Calculated properties

crystal; space group; theory; upper limit of the r2SCAN phonon spectrum [cm⁻¹]; lowest cell-doubling phonon frequency (r2SCAN, negative if imaginary) [cm⁻¹]; ratio of the frequencies just above and just below the lowest phonon gap in r2SCAN (1 for a gapless spectrum); r2SCAN harmonic volumetric specific heat at 298 K [MJ/(m³·K)]
La3Ni2Si3; Cmcm; r²SCAN, harmonic; 398; 27; 1.11; 1.772